formula; functional; result
tetragonal PbTiO₃(100) covered by In(101); r2SCAN+rVV10; "shortest film–substrate distance 2.44 Å; interface dipole 0.34 eV"
K₂S(110) covered by BaPd(010), coincidence cell 3; r2SCAN+rVV10; "shortest film–substrate distance 3.17 Å; interface dipole 0.559 eV"
hexagonal CdS(101̄0) covered by PrMg₂(100); r2SCAN+rVV10; "shortest film–substrate distance 2.60 Å; interface dipole -1.36 eV"
PbSe(111) covered by Cr₃C(010); r2SCAN+rVV10; shortest film–substrate distance 2.44 Å
ScAl₃N₄(010) [wurtzite (11-20)] covered by Ag₃Sn(001); r2SCAN+rVV10; "shortest film–substrate distance 2.20 Å; interface dipole 1.05 eV"
PbS(100) covered by SiO₂(001) (I4̄2d); r2SCAN+rVV10; shortest film–substrate distance 2.09 Å
Ba₂NF(101̄4) covered by Cr(100); r2SCAN+rVV10; "shortest film–substrate distance 1.82 Å; interface dipole 2.79 eV"
Bi₁₂SiO₂₀(100) covered by Nb₂Se₃(101̄); r2SCAN+rVV10; "shortest film–substrate distance 2.09 Å; interface dipole 0.85 eV"
Pm-3n W(100) on I-42m Ag2BaGeS4(001); r2SCAN+rVV10; "shortest film–substrate distance 2.36 Å; interface dipole 0.942 eV"
cubic GaN(110) covered by RhSi(110); r2SCAN+rVV10; "shortest film–substrate distance 1.74 Å; interface dipole 0.57 eV"
AlN(0001)A covered by Ti₂N(210), coincidence cell 2; r2SCAN+rVV10; "shortest film–substrate distance 1.90 Å; interface dipole -0.898 eV"
Fm-3m Au(100) on I4/mmm Rb2HgO2(001); r2SCAN+rVV10; "shortest film–substrate distance 3.75 Å; interface dipole 2.22 eV"
Pnma TiSi(110) on P21/c La2SiO5(10-1); r2SCAN+rVV10; "shortest film–substrate distance 1.92 Å; interface dipole 1.13 eV"
Bi₂GeTe₄(0001) covered by TiSi(001); r2SCAN+rVV10; shortest film–substrate distance 2.72 Å
tetragonal ZrO₂(100) covered by Ni(100), coincidence cell 3; r2SCAN+rVV10; "shortest film–substrate distance 2.03 Å; interface dipole 1.62 eV"
Pmmn CuTe(001) on I41/amd HfSiO4(100); r2SCAN+rVV10; "shortest film–substrate distance 3.27 Å; interface dipole -0.14 eV"